Simulation summary

H2O2Sr (space group P-3m1) was studied in r2SCAN+rVV10, where its volume of the unit cell equals 62.20 Å³ and its number of formula units Z equals 1.

Within r2SCAN+rVV10, Br5MgNaTl2 (space group Cmc2_1) is found to have a volume of the unit cell of 1097 Å³, a number of atoms in the cell of 36 and a volume per atom of 30.46 Å³.

As2GeZn (space group R3m) was studied in GGA-PBEsol, where its volume of the unit cell (hexagonal axes) equals 270.4 Å³ and its number of atoms in the cell equals 12.

AlMg3 (space group Fm-3m) was studied in GGA-PBEsol, where its volume of the unit cell (16 atoms) equals 328.2 Å³.

Within PET-OMat-S (machine-learned potential), Ge2Ni3PtSi2 (space group Pm) is found to have a volume of the unit cell of 110.2 Å³ and a number of formula units Z of 1.

InN2Zr (space group P4/mmm) was studied in r2SCAN meta-GGA, where its volume of the unit cell (4 atoms) equals 50.54 Å³.

Within r2SCAN meta-GGA, AlMg6Zn (space group Cmmm) is found to have a volume of the unit cell of 321.6 Å³ and a number of formula units Z of 2.

Ag4CdS4Se4Si2Zn (space group P1) was studied in GGA-PBEsol, where its volume of the unit cell equals 358.4 Å³, its number of formula units Z equals 1 and its volume per atom equals 22.40 Å³.

Within r2SCAN meta-GGA, BaIr2Zn3 (space group P6/mmm) is found to have a volume of the unit cell (Z = 1) of 114.0 Å³.

AlBCr (space group Cmcm) was studied in r2SCAN meta-GGA, where its volume of the unit cell equals 121.3 Å³ and its number of formula units Z equals 4.

W3NbS8 (space group P-6m2) was studied in GFN1-xTB (tight binding), where its volume of the unit cell (Z = 1) equals 203.2 Å³.

MnCoPtNi (space group Pmmm) was studied in PET-OMat-S (machine-learned potential), where its volume of the unit cell (4 atoms) equals 50.07 Å³.